Simulation summary

[PET-OMat-S (machine-learned potential)] Na₂AgTlBr₅Cl in P1: unit cell volume = 301.5 Å³, number of atoms in the cell = 10
[DFT-r2SCAN] RbK₃PbGe₃ in P-43n: volume of the conventional unit cell = 2291 Å³, number of formula units Z = 8
[DFT-r2SCAN] ordered ScTa₀.₅Nb₀.₅O₄ in C2: conventional cell volume (48 atoms) = 565.6 Å³
[DFT-r2SCAN] rhenium diboride in R-3m: volume of the unit cell (hexagonal axes, Z = 6) = 159.8 Å³